Simulation summary

Formula & Symmetry & Case & Functional & Remark & Result \\
\hline
Mg3CoO4 & Cmmm & at 600 K & r2SCAN+U & - & frequency below which heat is carried (50%) 109 cm-1; frequency below which heat is carried (90%) 364 cm-1 \\
Cu$_2$CaBaP$_2$ & P$\bar{3}$m1, trigonal & - & r2SCAN & - & reflectance (450 nm) 41 %; reflectance (550 nm) 40 %; reflectance (633 nm) 38 %; reflectance (650 nm) 38 % \\
In$_{0.9375}$Al$_{0.0625}$As$_{0.875}$Sb$_{0.125}$/In$_{0.3125}$Al$_{0.6875}$As$_{0.6875}$Sb$_{0.3125}$ heterojunction, (001) orientation, at the in-plane lattice constant of GaSb & - & - & HSE06 + spin-orbit coupling & - & electron barrier from the first layer into the second 0.875 eV; hole barrier from the first layer into the second 0.0395 eV; theoretical first layer's gap 0.250 eV; theoretical second layer's gap 1.17 eV \\
Cs$_3$NpO$_4$(OH)$_2$·3H$_2$O & C2/c, monoclinic & - & r2SCAN & - & hole Frohlich coupling 19.7; mean longitudinal polar phonon 32 meV \\
VZrSb & I4/mmm, tetragonal & - & HISS+SOC & - & density of states within about 0.2 eV of the Fermi level 0.175 states/eV per atom \\
a-Si$_{0.55}$Ge$_{0.34}$Ca$_{0.11}$O$_{1.89}$ & - & - & r2SCAN+rVV10 & a learned potential made the glass; this method failed its lab check; its conductivities tend to be low & Allen-Feldman thermal conductivity at 300 K 0.704 W/(m K); thermal diffusivity at 300 K 0.384 mm²/s \\
Ag$_2$BaSiTeSe$_3$ & P1, triclinic & - & r2SCAN+rVV10 & - & energy above hull 42 meV/atom; cohesive energy 3.83 eV/atom; density 5.71 g/cm³; formation energy with spin-orbit coupling -0.831 eV/atom \\
P$_2$TeS$_6$ & R3, rhombohedral & - & r2SCAN+rVV10 & - & electron mass (in the ab plane) 2.0 m_e; electron mass (along c) 3.5 m_e \\
BaCaCuSi₃ & Fmmm & - & r2SCAN & - & states at the Fermi level per eV per atom of its element (Ba 5d) 0.31; states at the Fermi level per eV per atom of its element (Ca 3d) 0.14; states at the Fermi level per eV per atom of its element (Cu 3d) 0.028; states at the Fermi level per eV per atom of its element (Si 3p) 0.13 \\
GaCo$_4$Pa$_2$P$_3$ & P$\bar{4}$m2, tetragonal & - & r2SCAN & - & sizes of spin moments (with spin-orbit coupling, Pa) 0.14 μB \\
WHfSe$_2$Te$_2$ & P3m1, trigonal & on the lattice of VWSe2Te2 & r2SCAN+rVV10 & - & lowest optical phonon at the zone centre (negative if imaginary) 23.28 cm⁻¹ \\
Sn$_{15}$MoGe$_{16}$Si$_{31}$Br & P1, triclinic & - & r2SCAN & - & largest atomic moment 2.08 μB; magnetisation 0.00 T; lead of parallel spins over the best other order -9 meV per magnetic atom \\